Calculated properties

| crystal | space group | method | result |
|---|---|---|---|
| intermetallic PtCuAl3 | P2_1/m, monoclinic | r²SCAN | Pt 5d contribution to N(E_F) in states per eV per Pt atom 0.16; Cu 3d contribution to N(E_F) in states per eV per Cu atom 0.087; Al 3p contribution to N(E_F) in states per eV per Al atom 0.27 |
| intermetallic Ba2MnPt3Sn4 | P-4m2, tetragonal | r²SCAN | Ba 5d contribution to N(E_F) in states per eV per Ba atom 0.43; Mn 3d contribution to N(E_F) in states per eV per Mn atom 0.39; Pt 5d contribution to N(E_F) in states per eV per Pt atom 0.26; Sn 5s contribution to N(E_F) in states per eV per Sn atom 0.035; Sn 5p contribution to N(E_F) in states per eV per Sn atom 0.49 |
| calcium rhodium germanide (CaRh3Ge7) | R-3c, rhombohedral | r²SCAN | Ca 3d contribution to N(E_F) in states per eV per Ca atom 0.19; Rh 4d contribution to N(E_F) in states per eV per Rh atom 0.20; Ge 4s contribution to N(E_F) in states per eV per Ge atom 0.036; Ge 4p contribution to N(E_F) in states per eV per Ge atom 0.22 |
| Sc2Cu6Al | P-3m1 | r²SCAN | Sc 3d contribution to N(E_F) in states per eV per Sc atom 0.83; Cu 3d contribution to N(E_F) in states per eV per Cu atom 0.10; Al 3p contribution to N(E_F) in states per eV per Al atom 0.43 |
| intermetallic Zr2Ta3Mo | R-3m, rhombohedral | r²SCAN | Zr 4d contribution to N(E_F) in states per eV per Zr atom 1.15; Ta 5d contribution to N(E_F) in states per eV per Ta atom 1.18; Mo 4d contribution to N(E_F) in states per eV per Mo atom 0.41 |
| intermetallic Ba3Ag2Zn | Pnma, orthorhombic | r²SCAN | Ba 5d contribution to N(E_F) in states per eV per Ba atom 1.00; Ag 4d contribution to N(E_F) in states per eV per Ag atom 0.030; Zn 3d contribution to N(E_F) in states per eV per Zn atom 0.004 |
| AgPtO3 | Fd-3m | r²SCAN | Ag 4d contribution to N(E_F) in states per eV per Ag atom 0.45; Pt 5d contribution to N(E_F) in states per eV per Pt atom 0.68; O 2p contribution to N(E_F) in states per eV per O atom 0.48 |
| Zr3CdH | Pm-3m | r²SCAN | Zr 4d contribution to N(E_F) in states per eV per Zr atom 0.60; Cd 4d contribution to N(E_F) in states per eV per Cd atom 0.014; H 1s contribution to N(E_F) in states per eV per H atom 0.007 |
| La4Sb2N | I4/mmm, tetragonal | r2SCAN+rVV10 | La 5d contribution to N(E_F) in states per eV per La atom 0.86; La 4f contribution to N(E_F) in states per eV per La atom 0.098; Sb 5s contribution to N(E_F) in states per eV per Sb atom 0.005; Sb 5p contribution to N(E_F) in states per eV per Sb atom 0.094; N 2p contribution to N(E_F) in states per eV per N atom 0.068 |
| Ti4Au2CN | P-3m1, trigonal | r²SCAN | Ti 3d contribution to N(E_F) in states per eV per Ti atom 0.82; Au 5d contribution to N(E_F) in states per eV per Au atom 0.089; C 2p contribution to N(E_F) in states per eV per C atom 0.077; N 2p contribution to N(E_F) in states per eV per N atom 0.048 |
| calcium iridium germanide (Ca3Ir2Ge2) | Pbcm, orthorhombic | r²SCAN | Ca 3d contribution to N(E_F) in states per eV per Ca atom 0.16; Ir 5d contribution to N(E_F) in states per eV per Ir atom 0.36; Ge 4s contribution to N(E_F) in states per eV per Ge atom 0.014; Ge 4p contribution to N(E_F) in states per eV per Ge atom 0.37 |
| intermetallic Y2PdZn3 | Pmm2, orthorhombic | r²SCAN | Y 4d contribution to N(E_F) in states per eV per Y atom 0.98; Pd 4d contribution to N(E_F) in states per eV per Pd atom 0.13; Zn 3d contribution to N(E_F) in states per eV per Zn atom 0.010 |